formula & space group & functional & bulk modulus [GPa] \\
\hline
LiHg$_{2}$TlSe$_{4}$ & I$\bar{4}$2m, #121 & DFT (PBEsol) & 38 \\
Cd5HgS3Se3 & Cm & Stillinger-Weber (force field) & 58 \\
Ca$_{2}$YTh$_{3}$Sb$_{6}$ & C2/c, #15 & DFT (r2SCAN) & 60 \\
MgAg$_{2}$SiTe$_{4}$ & I$\bar{4}$2m, #121 & MACE-MPA-0 (machine-learned potential) & 37 \\
YRh$_{2}$NiB & P4/mmm, #123 & hybrid DFT (HSE06) & 188 \\
SrLuAgTe$_{3}$ & Cmcm, #63 & r2SCAN+rVV10 & 43 \\
Rb$_{2}$Be$_{2}$Si$_{2}$O$_{7}$ & Pnn2, #34 & DFT (r2SCAN) & 55 \\
Ti$_{2}$Mn$_{3}$Au & P6$_{3}$/mmc, #194 & MACE-MPA-0 (machine-learned potential) & 149 \\
Ta$_{4}$NiH$_{5}$ & Pbcm, #57 & DFT (r2SCAN) & 206 \\
Bi$_{2}$MnScO$_{6}$ & C2/c, #15 & r2SCAN+U & 96 \\
CaZnSi$_{2}$N$_{4}$ & I$\bar{4}$, #82 & PET-OMAD-S+D3(BJ) (machine-learned potential) & 162 \\
TaAu$_{2}$ & I4/mmm, #139 & DFT (r2SCAN) & 182 \\
V$_{6}$Mo$_{3}$Al$_{2}$Zn & Immm, #71 & hybrid DFT (HSE06) & 202 \\
Cu$_{2}$Zn$_{3}$(AsO$_{4}$)$_{4}$ & P1, #1 & DFT (r2SCAN) & 50 \\
CeNiAs & P63/mmc & SevenNet-0 (machine-learned potential) & 104 \\
Sc$_{3}$Zr$_{3}$In & P6$_{3}$/m, #176 & DFT (r2SCAN) & 74 \\